K₅N₁₆Nb₈Rb₃ [No. 1] | r2SCAN meta-GGA | cell volume (32 atoms) 607.4 Å³
SiSn₃Ti₂ [No. 51] | r2SCAN meta-GGA | cell volume 234.8 Å³ | number of formula units Z 2
HgY [No. 221] | DFT (PBEsol) | cell volume 49.26 Å³ | number of atoms in the cell 2
Mg₃O₄Zn [No. 74] | SevenNet-l3i5 (machine-learned potential) | cell volume 313.4 Å³ | number of atoms in the cell 32 | volume per atom 9.795 Å³
Na2Np2HfS6 [C2/m] | r2SCAN meta-GGA | cell volume (22 atoms) 544.5 Å³
LiI (lithium iodide) [No. 139] | rev-vdW-DF2 | cell volume 253.8 Å³ | number of atoms in the cell 8
rock-salt silver bromide | optB86b-vdW | cell volume (8 atoms) 190.2 Å³
CdO₂Zn [No. 8] | DFT (PBE) | cell volume (24 atoms) 350.2 Å³ | volume per atom 14.59 Å³
La2Pd4Al3 [C2/m] | r2SCAN meta-GGA | cell volume (Z = 2) 399.2 Å³
Fe₂Te₃ (iron(III) telluride) [No. 163] | DFT (PBEsol) | cell volume 397.8 Å³ | number of formula units Z 4
C₆H₁₂S₂ [No. 2] | r2SCAN+D3(BJ) | cell volume (40 atoms) 397.2 Å³
WCrN2 [P-3m1] | SevenNet-0 (machine-learned potential) | cell volume 37.56 Å³ | number of atoms in the cell 4
MnPd12Bi3 [P4/mmm] | r2SCAN meta-GGA | cell volume 266.2 Å³ | number of formula units Z 1
Ga₃IrRh₂ [No. 123] | r2SCAN meta-GGA | cell volume 81.85 Å³ | number of atoms in the cell 6
MoSe₇TeW₃ [No. 156] | rVV10 | cell volume 263.7 Å³ | number of formula units Z 1
Ag₄PdPt₄ [No. 139] | r2SCAN meta-GGA | cell volume (Z = 2) 288.7 Å³
Hg₃Se₂Te [No. 156] | DFT (PBEsol) | cell volume 185.1 Å³ | number of atoms in the cell 6
La₂NiO₄ [No. 69] | PET-OMat-S (machine-learned potential) | cell volume 383.8 Å³ | number of formula units Z 4
B2 CoAl [Pm-3m] | DFT-LDA | cell volume (2 atoms) 21.67 Å³
Cd₄SeTe₄Zn [No. 160] | r2SCAN+rVV10 | cell volume (hexagonal axes, 30 atoms) 959.7 Å³
BaF₁₂Mn₂Sr [No. 166] | SevenNet-l3i5 (machine-learned potential) | cell volume (hexagonal axes) 669.2 Å³ | number of formula units Z 3
CsCl-type cesium fluoride | DFT (PBEsol) | cell volume (2 atoms) 45.91 Å³
LiNaRb₂S₂ [No. 115] | PET-OMat-S (machine-learned potential) | cell volume (6 atoms) 159.6 Å³
Ru₃Ti₂W [No. 65] | DFT (PBE) | cell volume 177.4 Å³ | number of atoms in the cell 12 | volume per atom 14.79 Å³